- GeSeS in P2_1/c, no. 14: HSE06 unit cell volume (12 atoms) 360.1 Å³, volume per atom 30.01 Å³
- Ge2N2O in Cmc2_1, no. 36: r2SCAN unit cell volume 276.0 Å³, number of atoms in the cell 20